Crystal	Symmetry	Method	Result
Rb2K2BeAsP	R3m	PET-OMat-S (machine-learned potential)	cell volume (hexagonal axes) 761.5 Å³; number of formula units Z 3
Pt₂Os₇Mo₆N₃	Cm, no. 8	r2SCAN meta-GGA	volume of the conventional unit cell 469.8 Å³; number of formula units Z 2; volume per atom 13.05 Å³